First-principles data

## ZrPbGeSiO8 [P2]
GGA-PBEsol results
cell volume (Z = 1): 127.9 Å³

## EuRhPdAl9 [P-6m2]
SevenNet-l3i5 (machine-learned potential) results
cell volume: 225.9 Å³
number of atoms in the cell: 12
volume per atom: 18.83 Å³

## CaBi2Se4 [R-3m]
HSE results
cell volume V (hexagonal axes): 637.8 Å³
number of atoms in the cell: 21

## HfTaN2 [R3m]
GGA-PBE results
volume of the unit cell (hexagonal axes, 12 atoms): 169.5 Å³

## TiPtHg [P4/nmm]
r²SCAN results
conventional cell volume (6 atoms): 106.7 Å³
volume per atom: 17.78 Å³

## Mg2YSc3Pd6 [I4mm]
MACE-MPA-0 (machine-learned potential) results
conventional cell volume: 436.2 Å³
number of atoms in the cell: 24

## Ba2FePbO6 [P4/mmm]
r²SCAN results
unit cell volume: 141.4 Å³
number of atoms in the cell: 10
volume per atom: 14.14 Å³

## TiSi [Cmmm]
revPBE results
volume of the conventional unit cell: 59.48 Å³
number of atoms in the cell: 4

## CuZn2InS4 [I-4]
r²SCAN results
conventional cell volume: 325.8 Å³
number of formula units Z: 2
volume per atom: 20.36 Å³

## Ni2CoGaO6 [R3]
GGA-PBEsol results
unit cell volume (hexagonal axes): 268.4 Å³
number of atoms in the cell: 30

## fluorite-type CoSi2 [Fm-3m]
PET-OMat-S (machine-learned potential) results
unit cell volume: 153.7 Å³
number of formula units Z: 4

## NbRhSi [Pnma]
r²SCAN results
unit cell volume: 175.6 Å³
number of atoms in the cell: 12
volume per atom: 14.63 Å³

## WCr2B3 [Cmcm]
GGA-PBEsol results
unit-cell volume: 214.7 Å³
number of formula units Z: 4

## Li6Cu2ZnO6 [C2/m]
r²SCAN results
volume of the conventional unit cell: 294.6 Å³
number of atoms in the cell: 30

## MoVSe4 [P-6m2]
rev-vdW-DF2 results
unit cell volume: 121.6 Å³
number of formula units Z: 1

## Nb3Mo5 [Fmmm]
PET-MAD-S 1.6 (machine-learned potential) results
unit-cell volume (32 atoms): 528.4 Å³

## Mo(NH3)F6 [Cm]
r2SCAN+rVV10 results
volume of the conventional unit cell: 233.4 Å³
number of formula units Z: 2
volume per atom: 10.61 Å³

## Ti3Ni3Pt2 [Pmmm]
r²SCAN results
unit cell volume (Z = 1): 108.3 Å³

## Li3BAs2Se8 [P-4]
r²SCAN results
cell volume V: 326.9 Å³
number of atoms in the cell: 14

## MgZn2O3 [P3m1]
GGA-PBE results
unit-cell volume (6 atoms): 73.65 Å³

## orthorhombic PtSi
revPBE results
volume of the unit cell: 124.4 Å³
number of atoms in the cell: 8

## Nb6FePd [Pm-3]
PET-OMat-S (machine-learned potential) results
volume of the conventional unit cell: 136.8 Å³
number of formula units Z: 1

## Lu8Y7GaO24 [P-3m1]
r²SCAN results
cell volume V (Z = 1): 572.0 Å³

## BaCeN2 [P63/mmc]
r2SCAN+rVV10 results
volume of the unit cell: 145.8 Å³
number of formula units Z: 2

## beta-SrCN2 [R-3m]
PET-OMat-S (machine-learned potential) results
unit cell volume (hexagonal axes): 212.2 Å³
number of atoms in the cell: 12
volume per atom: 17.68 Å³

## K2HgPbO4 [P2/m]
HISS+SOC results
cell volume: 123.8 Å³
number of formula units Z: 1

## rock-salt HfN [Fm-3m]
GGA-PBEsol results
conventional cell volume: 91.22 Å³
number of atoms in the cell: 8

## La3Rh2CdGa2 [Amm2]
HSE results
unit cell volume (16 atoms): 387.2 Å³

## MnNb [Pm-3m]
r²SCAN results
unit-cell volume: 28.42 Å³
number of formula units Z: 1

## Cu2ZnSnS2Te2 [Fmm2]
r²SCAN results
unit cell volume (Z = 4): 768.4 Å³
volume per atom: 24.01 Å³

## high-temperature cubic Ni3Sn
r²SCAN results
volume of the unit cell (Z = 4): 201.6 Å³
volume per atom: 12.60 Å³

## KGeON [Pca21]
r²SCAN results
volume of the conventional unit cell: 242.6 Å³
number of atoms in the cell: 16